DFT results

With r²SCAN+rVV10, we obtain for the copper cadmium tin sulfide Cu$_{2}$CdSn$_{3}$S$_{8}$ in R-3m a conventional cell volume (hexagonal axes, 42 atoms) of 900.5 Å³. With HSE06, we obtain for the Mo-Co compound MoCo$_{5}$ in Cmmm (remark: doubtful: it relaxed to a cell whose proportions differ from the given one's by over 8%) a conventional cell volume of 150.1 Å³ and a number of formula units Z of 2. With WC, we obtain for the Sr-Au-Hg compound Sr$_{2}$AuHg$_{3}$ in Imm2 a conventional cell volume (12 atoms) of 309.7 Å³ and a volume per atom of 25.81 Å³. Calculations on Rh3CuTi4 in P4/mmm with r²SCAN yield a conventional cell volume of 116.9 Å³, a number of atoms in the cell of 8 and a volume per atom of 14.61 Å³. With r²SCAN, we obtain for rhombohedral CaSnN₂ in R3̄m a conventional cell volume (hexagonal axes, 12 atoms) of 232.3 Å³. Calculations on the iron oxide Fe$_{11}$O$_{12}$ in P-1 with r²SCAN+U+rVV10 yield a conventional cell volume of 235.3 Å³ and a number of formula units Z of 1. Calculations on Zr$_{6}$Ni$_{2}$Li$_{3}$CuAl$_{6}$ in P-6 with MACE-MPA-0 (machine-learned potential) yield a conventional cell volume of 299.2 Å³ and a number of atoms in the cell of 18. Calculations on the Pd-In compound Pd$_{4}$In in Imma with r²SCAN yield a conventional cell volume of 319.6 Å³, a number of formula units Z of 4 and a volume per atom of 15.98 Å³. With r²SCAN, we obtain for BaBe$_{2}$Si$_{2}$O$_{7}$ in C2 a conventional cell volume (24 atoms) of 270.0 Å³. Calculations on the indium gallium aluminum oxide InGa$_{2}$AlO$_{6}$ in R3 with MACE-MPA-0+D3(BJ) (machine-learned potential) yield a conventional cell volume (hexagonal axes, 30 atoms) of 304.8 Å³. Calculations on the yttrium zirconium nitride Y$_{15}$Zr$_{2}$N$_{19}$ in P4/mmm with r²SCAN yield a conventional cell volume (Z = 1) of 527.8 Å³. Calculations on magnesium thiogallate in C2/c with HSE06 yield a conventional cell volume of 1787 Å³ and a number of formula units Z of 12. Calculations on BaFeNiP2 in F222 with HSE06 (remark: doubtful: the cell isn't fully relaxed) yield a conventional cell volume (20 atoms) of 383.6 Å³ and a volume per atom of 19.18 Å³. Calculations on the Ag-Al compound Ag$_{4}$Al$_{3}$ in C2/m with EAM (force field) yield a conventional cell volume of 233.7 Å³, a number of formula units Z of 2 and a volume per atom of 16.70 Å³. Calculations on the Au-Hg compound AuHg$_{2}$ in Cmcm with r²SCAN+D4 yield a conventional cell volume (24 atoms) of 520.8 Å³. Calculations on the K-Sr-Ga-Sn compound KSrGa$_{2}$Sn$_{2}$ in P6$_{3}$/mmc with r²SCAN yield a conventional cell volume of 366.8 Å³ and a number of atoms in the cell of 12. Calculations on the Hf-Pd-Zn compound Hf$_{3}$Pd$_{12}$Zn in P4/mmm with r²SCAN yield a conventional cell volume (16 atoms) of 248.0 Å³. With PET-OMat-S (machine-learned potential), we obtain for AuSbSn in R-3m a conventional cell volume (hexagonal axes) of 493.9 Å³ and a number of atoms in the cell of 18. Calculations on Ca2HBr2F in P42/nmc with r²SCAN+rVV10 yield a conventional cell volume (Z = 2) of 234.8 Å³. Calculations on AgIn$_{3}$As$_{2}$Se$_{2}$ in P-4m2 with SevenNet-l3i5 (machine-learned potential) yield a conventional cell volume (Z = 1) of 234.7 Å³. Calculations on the sodium copper osmium oxide Na$_{2}$CuOsO$_{6}$ in I4/m with r²SCAN+U yield a conventional cell volume of 223.4 Å³, a number of atoms in the cell of 20 and a volume per atom of 11.17 Å³. With r²SCAN+rVV10, we obtain for the lithium thallium lead iodide LiTlPb$_{2}$I$_{6}$ in R3 a conventional cell volume (hexagonal axes, 30 atoms) of 1221 Å³. With MACE-MPA-0 (machine-learned potential), we obtain for the sodium copper phosphide NaCu$_{4}$P$_{3}$ in R-3m a conventional cell volume (hexagonal axes) of 398.9 Å³ and a number of atoms in the cell of 24. Calculations on Rb2SrCdBi2 in P-4m2 with WC yield a conventional cell volume (Z = 1) of 234.3 Å³ and a volume per atom of 39.05 Å³.